First-principles data

Formula  Space group  Theory  ω_log [meV]  London magnetic penetration depth of the defect-free crystal [nm]  Intrinsic coherence length ξ_0 [nm]  λ × mean-squared phonon energy [meV²]
Pd4CaP2  P4_2/mnm, No. 136  DFT (PBEsol)  15.3  62  508  195